Crystal	Symmetry	Functional	Mean imaginary dielectric constant ε₂ due to interband transitions at wavelengths of 800 to 2500 nm
V5Mo2Ir	I4/mmm	r²SCAN	54
Ba2SrAl2Si2	Immm	r²SCAN	11